When Y2Si (Cmcm) is calculated with DFT (r2SCAN), the total magnetic moment per atom is 0.0 μB per atom.
When the 119Sn Mössbauer effect in ordered SrIr2Sn1.5Ge0.5 (No. 115) is calculated with DFT (r2SCAN), the ⟨δ⟩ relative to CaSnO3 or SnO2 is 1.58 mm/s.
When a small electron polaron in vacancy-ordered double perovskite Cs2TeI6 is calculated with r²SCAN+rVV10 (remark: no self-trapped carrier was found), the self-trapping energy E_ST is 0.00 eV.
When a neutral vacancy on the Sb sublattice (next to 1 Al and 3 In) in In6AlP5Sb2 (No. 160) (supercell of 42 atoms) is calculated with r²SCAN+D3(BJ) (remark: doubtful: the moment doesn't fit the electron count, so bands are partly filled on this k-mesh), the total spin moment per cell is 0.871 μB and the highest spin moment of any atom is 0.102 μB.
When Mg7Sb (No. 225) is calculated with DFT (r2SCAN), the g(E_F) is 0.37 per eV per atom.
We ran r²SCAN+U on MgFeNpO6 (No. 163) and found that its V_zz(O) is 5.09 ×10²¹ V/m², its asymmetry parameter of the electric field gradient at O is 0.63, its magnitude of C_Q(O) is 3.15 MHz and its frequency of the uppermost O NQR line is 0.886 MHz.
We ran r²SCAN+rVV10 on C16H14N4O6 (No. 15) and found that its calculated E_g (direct) is 1.33 eV.
When a Zn substitutional on Sb in orthorhombic Sb2Se3 (Wyckoff position 4c at (0.03, 0.25, 0.17), growth conditions giving the defect its lowest formation energy) is calculated with r²SCAN+rVV10 with HSE06 band edges, the formation energy E_f of the defect with charge +1 for a Fermi level at the top of the valence band is 0.71 eV and the formation energy E_f of the defect with charge -1 for a Fermi level at the top of the valence band is 1.34 eV.
When TeSe3O (No. 1) (biaxial ε_∥ = +1%, (010) plane) is calculated with hybrid DFT (HSE06), the average volume per atom is 30 Å^3/atom.
When a dilute Mn solute in TiW3 (Fm-3m) is calculated with DFT (r2SCAN) (remark: it replaces W), the solution energy referenced to the solute chemical potential at saturation is 0.34 eV, the volume change is -1.8 Å³ per solute atom and the impurity moment μ_imp is 3.1 μB.
When Ca2V2O7 (0 0 1) (No. 12) (terminated by a half layer of Ca over 2 O, from the bulk band edges) is calculated with DFT (r2SCAN), the VBM depth below vacuum is 7.9 eV.
When InSb2S4F (No. 12) is calculated with r²SCAN+rVV10, the nearest-neighbour bond length d(In–F) is 2.25 Å, the nearest-neighbour bond length d(Sb–S) is 2.47 Å and the nearest-neighbour bond length d(In–S) is 2.49 Å.
When a Mg substitutional on Y in Gd2S3-type Y2O3 (Wyckoff position 4c at (0.18, 0.25, 0.2)) is calculated with hybrid DFT (HSE06), the (+/−) transition level above the valence band is 0.74 eV and the (+/−) transition level below the conduction band is 3.54 eV.
We ran DFT (r2SCAN) on Ca2Ag3Zn4Al (No. 115) and found that its N_3d(E_F) of Ca in states/(eV·Ca atom) is 0.61, its N_4d(E_F) of Ag in states/(eV·Ag atom) is 0.047, its N_3d(E_F) of Zn in states/(eV·Zn atom) is 0.007 and its N_3p(E_F) of Al in states/(eV·Al atom) is 0.75.
We ran DFT (r2SCAN) on Si substituting for P in Al6PAsSb4 (P1) (1 in 4) and found that its unit-cell parameter a is 4.215 Å, its b lattice parameter is 8.473 Å, its c is 9.464 Å, its average distance from the dopant site to its 4 nearest neighbors is 2.454 Å and its change in cell volume per atom is 0.441 %.
When AuSn3As (No. 12) is calculated with r²SCAN+rVV10, the g(E_F) is 0.37 per eV per atom.